Within r2SCAN, As1 In2 Pt2 [P3m1] is found to have a unit-cell volume (5 atoms) of 101.1 Å³ and a volume per atom of 20.21 Å³.

Ag12 Au2 In5 [C2/m] was studied in PET-OMat-S (machine-learned potential), where its cell volume V (Z = 2) equals 756.1 Å³ and its volume per atom equals 19.90 Å³.